AuAsO2 (C2, No. 5), at 300 K by r2SCAN+rVV10 → 50% quantile of the κL-weighted phonon frequency distribution 36 cm^-1, 90% quantile of the κL-weighted phonon frequency distribution 146 cm^-1
Rh2O3(II)-type Fe2O3, at 600 K by r2SCAN+U → 50% quantile of the κL-weighted phonon frequency distribution 88 cm^-1, 90% quantile of the κL-weighted phonon frequency distribution 239 cm^-1
ZrGeTe4 (Cmc2_1, No. 36), at 600 K by r2SCAN+rVV10 → 50% quantile of the κL-weighted phonon frequency distribution 36 cm^-1, 90% quantile of the κL-weighted phonon frequency distribution 71 cm^-1
BaMg(SO4)2 (R-3, No. 148), at 300 K by r²SCAN → 50% quantile of the κL-weighted phonon frequency distribution 57 cm^-1, 90% quantile of the κL-weighted phonon frequency distribution 179 cm^-1
grossite (CaAl4O7), at 600 K by r²SCAN → 50% quantile of the κL-weighted phonon frequency distribution 86 cm^-1, 90% quantile of the κL-weighted phonon frequency distribution 438 cm^-1
alpha-SrCN2 (Pnma), at 300 K by r²SCAN → 50% quantile of the κL-weighted phonon frequency distribution 61 cm^-1, 90% quantile of the κL-weighted phonon frequency distribution 141 cm^-1
CdO (Fm-3m), at 300 K by r²SCAN → 50% quantile of the κL-weighted phonon frequency distribution 51 cm^-1, 90% quantile of the κL-weighted phonon frequency distribution 153 cm^-1
Na2PdC2 (P-3m1, No. 164), at 300 K by r²SCAN → 50% quantile of the κL-weighted phonon frequency distribution 72 cm^-1
Ba2Sr(BO3)2 (C2/m, No. 12), at 300 K by r²SCAN → 50% quantile of the κL-weighted phonon frequency distribution 46 cm^-1, 90% quantile of the κL-weighted phonon frequency distribution 171 cm^-1
Mn2Ga5 (P4/mbm, No. 127), at 300 K by r²SCAN → 50% quantile of the κL-weighted phonon frequency distribution 101 cm^-1, 90% quantile of the κL-weighted phonon frequency distribution 171 cm^-1
RuSiP3O11 (R-3c, No. 167), at 600 K by r²SCAN → 50% quantile of the κL-weighted phonon frequency distribution 57 cm^-1, 90% quantile of the κL-weighted phonon frequency distribution 213 cm^-1
Ba3CaRu2O9 (P-3m1), at 300 K by r²SCAN → 50% quantile of the κL-weighted phonon frequency distribution 58 cm^-1, 90% quantile of the κL-weighted phonon frequency distribution 220 cm^-1
Ac3O4I (P4/mmm, No. 123), at 300 K by r²SCAN → 50% quantile of the κL-weighted phonon frequency distribution 56 cm^-1, 90% quantile of the κL-weighted phonon frequency distribution 278 cm^-1
MgTiO3 (P-1, No. 2), at 600 K by r²SCAN → 50% quantile of the κL-weighted phonon frequency distribution 72 cm^-1, 90% quantile of the κL-weighted phonon frequency distribution 256 cm^-1
SrHfN2 (P4/nmm, No. 129), at 300 K by r²SCAN → 50% quantile of the κL-weighted phonon frequency distribution 75 cm^-1, 90% quantile of the κL-weighted phonon frequency distribution 415 cm^-1
ZnCo3O7 (R-3, No. 148), at 600 K by r2SCAN+U → 50% quantile of the κL-weighted phonon frequency distribution 80 cm^-1, 90% quantile of the κL-weighted phonon frequency distribution 208 cm^-1
BaNdCuO2(BO3) (P4bm, No. 100), at 600 K by r²SCAN → 50% quantile of the κL-weighted phonon frequency distribution 58 cm^-1, 90% quantile of the κL-weighted phonon frequency distribution 347 cm^-1
Ca3Ga2N4 (C2/m, No. 12), at 600 K by r²SCAN → 50% quantile of the κL-weighted phonon frequency distribution 84 cm^-1, 90% quantile of the κL-weighted phonon frequency distribution 249 cm^-1
CaWO4 (I4_1/a, No. 88), at 300 K by r²SCAN → 50% quantile of the κL-weighted phonon frequency distribution 56 cm^-1, 90% quantile of the κL-weighted phonon frequency distribution 294 cm^-1
wolframite-type MgWO4 (P2/c, No. 13), at 300 K by r²SCAN → 50% quantile of the κL-weighted phonon frequency distribution 73 cm^-1, 90% quantile of the κL-weighted phonon frequency distribution 289 cm^-1
alpha-NaAlO2, at 600 K by r²SCAN → 50% quantile of the κL-weighted phonon frequency distribution 208 cm^-1, 90% quantile of the κL-weighted phonon frequency distribution 469 cm^-1
NiScF6 (R-3, No. 148), at 600 K by r2SCAN+U → 50% quantile of the κL-weighted phonon frequency distribution 77 cm^-1, 90% quantile of the κL-weighted phonon frequency distribution 344 cm^-1
ZnIn2Se3S (P1, No. 1), at 600 K by r2SCAN+rVV10 → 50% quantile of the κL-weighted phonon frequency distribution 34 cm^-1, 90% quantile of the κL-weighted phonon frequency distribution 64 cm^-1
LiAg3Ru2O6 (C2/m, No. 12), at 300 K by r²SCAN → 50% quantile of the κL-weighted phonon frequency distribution 60 cm^-1, 90% quantile of the κL-weighted phonon frequency distribution 168 cm^-1
Fe2O(PO4) (C2/c, No. 15), at 300 K by r2SCAN+U → 50% quantile of the κL-weighted phonon frequency distribution 89 cm^-1, 90% quantile of the κL-weighted phonon frequency distribution 225 cm^-1
Sr2MnHfO6 (I4/m, No. 87), at 600 K by r2SCAN+U → 50% quantile of the κL-weighted phonon frequency distribution 155 cm^-1, 90% quantile of the κL-weighted phonon frequency distribution 408 cm^-1
BaMg2P2 (P-3m1), at 300 K by r2SCAN+rVV10 → 50% quantile of the κL-weighted phonon frequency distribution 56 cm^-1, 90% quantile of the κL-weighted phonon frequency distribution 198 cm^-1
ordered Hf0.25Zr0.75O2 (I-42m, No. 121), at 300 K by r²SCAN → 50% quantile of the κL-weighted phonon frequency distribution 172 cm^-1, 90% quantile of the κL-weighted phonon frequency distribution 462 cm^-1
Gd4Al4O11 (Pm, No. 6), at 600 K by r²SCAN → 50% quantile of the κL-weighted phonon frequency distribution 62 cm^-1, 90% quantile of the κL-weighted phonon frequency distribution 409 cm^-1
Ba2Si (Pnma, No. 62), at 600 K by r²SCAN → 50% quantile of the κL-weighted phonon frequency distribution 29 cm^-1, 90% quantile of the κL-weighted phonon frequency distribution 87 cm^-1
Au3SnP7 (P21/m), at 600 K by r²SCAN → 50% quantile of the κL-weighted phonon frequency distribution 31 cm^-1, 90% quantile of the κL-weighted phonon frequency distribution 211 cm^-1
CuInAl4S8 (R3m, No. 160), at 600 K by r²SCAN → 50% quantile of the κL-weighted phonon frequency distribution 45 cm^-1, 90% quantile of the κL-weighted phonon frequency distribution 150 cm^-1